hybrid DFT (HSE06) gives Ga₂InN₂As (P3m1) a density of states within about 0.2 eV of the Fermi level of 0.070 states/eV per atom.